Ca2Cu3Si [R-3m, no. 166] by r²SCAN => permittivity at 633 nm (ε1) -14, permittivity at 633 nm (ε2) 12
Sc3Ag2In3 [P-62m, no. 189] by r²SCAN => permittivity at 633 nm (ε1) -3.8, permittivity at 633 nm (ε2) 18
Ca2AuZn [Amm2, no. 38] by r²SCAN => permittivity at 633 nm (ε1) -11, permittivity at 633 nm (ε2) 7.2
ZnInAl [P2_1/m, no. 11] by r²SCAN => permittivity at 633 nm (ε1) -33, permittivity at 633 nm (ε2) 36
Ca6AuIn5 [Cmmm] by r²SCAN => permittivity at 633 nm (ε1) -8.4, permittivity at 633 nm (ε2) 12
HfI3 [P63/mcm] by r²SCAN+rVV10 => permittivity at 633 nm (ε1) 4.6, permittivity at 633 nm (ε2) 0.16
CaSc2Cu3 [P4/mmm, no. 123] by r²SCAN => permittivity at 633 nm (ε1) -4.6, permittivity at 633 nm (ε2) 8.9
Tb5Ge3B [P63/mcm] by r²SCAN => permittivity at 633 nm (ε1) 3.4, permittivity at 633 nm (ε2) 15